crystal	symmetry	theory	net spin moment with SOC [μB per formula unit]
BiO₂	R3m	DFT-r2SCAN	0.50
Ba₃PaO₆	R3̄	DFT-r2SCAN	0.85
Cs2PbCo3F12	P-1	r2SCAN+U	3.00
Sr₆Pt₂In	Immm	DFT-r2SCAN	1.00